Simulation summary

C18H28CoN14O2S2 [P-1] by r2SCAN+rVV10 shifted to the HSE06 gap -> photon energy hν at the 1 per micron onset of direct absorption 4.95 eV, calculated E_onset − Eg 1.05 eV, photon energy hν at the 10 per micron onset of direct absorption 5.02 eV, α at 589 nm (direct transitions only) 0.00 per μm, limiting efficiency of a 0.5-micrometre-thick solar cell based on the direct absorption spectrum 0.0 %
CsNa2Cd2Cl7 [I4/mmm] by r2SCAN+rVV10 shifted to the HSE06 gap -> photon energy hν at the 1 per micron onset of direct absorption 4.26 eV, calculated E_onset − Eg 0.45 eV, photon energy hν at the 10 per micron onset of direct absorption 5.69 eV, α at 589 nm (direct transitions only) 0.00 per μm, limiting efficiency of a 0.5-micrometre-thick solar cell based on the direct absorption spectrum 0.0 %
Fr3Cl2F [P-3m1] by r2SCAN+rVV10 shifted to the HSE06 gap -> photon energy hν at the 1 per micron onset of direct absorption 5.82 eV, calculated E_onset − Eg 0.15 eV, photon energy hν at the 10 per micron onset of direct absorption 6.66 eV, α at 589 nm (direct transitions only) 0.00 per μm, limiting efficiency of a 0.5-micrometre-thick solar cell based on the direct absorption spectrum 0.0 %
ZnBrF [P21/c] by r2SCAN+rVV10 shifted to the HSE06 gap -> photon energy hν at the 1 per micron onset of direct absorption 5.24 eV, calculated E_onset − Eg 0.17 eV, photon energy hν at the 10 per micron onset of direct absorption 5.83 eV, α at 589 nm (direct transitions only) 0.00 per μm, limiting efficiency of a 0.5-micrometre-thick solar cell based on the direct absorption spectrum 0.0 %
C9H12BIO5 [P-1] by r2SCAN+rVV10 shifted to the HSE06 gap -> photon energy hν at the 1 per micron onset of direct absorption 4.35 eV, calculated E_onset − Eg 0.01 eV, photon energy hν at the 10 per micron onset of direct absorption 4.48 eV, α at 589 nm (direct transitions only) 0.00 per μm, limiting efficiency of a 0.5-micrometre-thick solar cell based on the direct absorption spectrum 0.0 %
Te3SeO8 [P-1] by r2SCAN+rVV10 shifted to the HSE06 gap -> photon energy hν at the 1 per micron onset of direct absorption 4.00 eV, calculated E_onset − Eg 0.03 eV, photon energy hν at the 10 per micron onset of direct absorption 4.43 eV, α at 589 nm (direct transitions only) 0.00 per μm, limiting efficiency of a 0.5-micrometre-thick solar cell based on the direct absorption spectrum 0.0 %
CeB4O6(OH)2Cl [Cc] by r2SCAN+U shifted to the HSE06 gap -> photon energy hν at the 1 per micron onset of direct absorption 6.94 eV, calculated E_onset − Eg 2.16 eV, photon energy hν at the 10 per micron onset of direct absorption 7.82 eV, α at 589 nm (direct transitions only) 0.00 per μm, limiting efficiency of a 0.5-micrometre-thick solar cell based on the direct absorption spectrum 0.0 %
C3H5N7O5 [P21] by r2SCAN+rVV10 shifted to the HSE06 gap -> photon energy hν at the 1 per micron onset of direct absorption 4.67 eV, calculated E_onset − Eg 0.03 eV, photon energy hν at the 10 per micron onset of direct absorption 4.69 eV, α at 589 nm (direct transitions only) 0.00 per μm, limiting efficiency of a 0.5-micrometre-thick solar cell based on the direct absorption spectrum 0.0 %
Cs3RbZn2Cl8 [P-3m1] by r2SCAN+rVV10 shifted to the HSE06 gap -> photon energy hν at the 1 per micron onset of direct absorption 6.11 eV, calculated E_onset − Eg 0.04 eV, photon energy hν at the 10 per micron onset of direct absorption 7.03 eV, α at 589 nm (direct transitions only) 0.00 per μm, limiting efficiency of a 0.5-micrometre-thick solar cell based on the direct absorption spectrum 0.0 %
KCrMo2O8 [P-3m1] by r2SCAN+U shifted to the HSE06 gap -> photon energy hν at the 1 per micron onset of direct absorption 4.45 eV, calculated E_onset − Eg 0.26 eV, photon energy hν at the 10 per micron onset of direct absorption 4.55 eV, α at 589 nm (direct transitions only) 0.00 per μm, limiting efficiency of a 0.5-micrometre-thick solar cell based on the direct absorption spectrum 0.0 %
cesium octafluororhenate(VII) (CsReF8) [P4/nmm] by r2SCAN shifted to the HSE06 gap -> photon energy hν at the 1 per micron onset of direct absorption 4.13 eV, calculated E_onset − Eg 0.43 eV, photon energy hν at the 10 per micron onset of direct absorption 4.80 eV, α at 589 nm (direct transitions only) 0.00 per μm, limiting efficiency of a 0.5-micrometre-thick solar cell based on the direct absorption spectrum 0.0 %
RbK2TlI4 [P2/m] by r2SCAN shifted to the HSE06 gap+SOC -> photon energy hν at the 1 per micron onset of direct absorption 3.86 eV, calculated E_onset − Eg 0.02 eV, photon energy hν at the 10 per micron onset of direct absorption 4.08 eV, α at 589 nm (direct transitions only) 0.00 per μm, limiting efficiency of a 0.5-micrometre-thick solar cell based on the direct absorption spectrum 0.1 %